| formula | space group | case | method | WF [eV] |
|---|---|---|---|---|
| ZrPdIn2 | Cmcm | (001) surface, 6.9 Å film | optB88-vdW | 4.27 |
| Y₆RhZn₅(010) slab | Cmmm | 7.4 Å film | HSE06 | 3.48 |
| In3SbTe2 | Immm | (011) surface, ending in Te over In and Sb | r²SCAN+rVV10 | 4.86 |
| CsGdRu₄Si₄(101) slab | P4/mmm | - | r²SCAN | 4.10 |
| Zr₆AlAs₂(101̄0) slab | P6̄2m | 19.0 Å film | r²SCAN | 3.46 |
| TaMo₅(101̄0) slab | P3̄m1 | 3.9 Å film | GGA-PBEsol | 4.23 |
| ZrReSi(210) slab | Pnma | - | r²SCAN | 4.34 |
| Au₂Ga₃Al(110) slab | C222₁ | - | r²SCAN | 4.42 |
| V₂Mo₁₃(110) slab | P1̄ | 8.3 Å film | HSE06 | 3.67 |
| Cu2InO4 | R-3m | (10-11) surface | r²SCAN | 5.36 |
| Nb7P4 | C2/m | (001) surface, ending in Nb over NbP | r²SCAN | 3.49 |
| PdSnSe2 | - | (11-20) film, about 8 Å thick (on the ordered crystal's own axes), with Ge for the outermost Sn | GGA-PBEsol | 4.76 |
| NiCdBi | F-43m | (110) surface, no spin | RPBE | 4.09 |
| TiWB₃(170) slab | Cmcm | - | r²SCAN | 4.63 |
| CeMn₂Si₂(001) slab | I4/mmm | terminated by Ce over Si | r²SCAN | 2.41 |
| Cs₂BiF₆(101̄0) slab | P3̄m1 | 5.6 Å film | LDA | 5.19 |
| Ti4N5 | C2/m | (001) surface | r²SCAN | 4.46 |
| Ru₄Ni₃(001) slab | C2/m | 7.6 Å film | LDA | 4.78 |